| crystal | symmetry | method | result |
|---|---|---|---|
| rock salt yttrium monoarsenide | Fm-3m | r²SCAN | electrical resistivity due to phonon scattering at 300 K in the direction of highest conductivity (r²SCAN plus any spin-orbit coupling correction) 38.22 μΩ cm |
| Hg3ZnF4 | R-3 | r²SCAN+rVV10 | volume per atom 20.9 Å3/atom |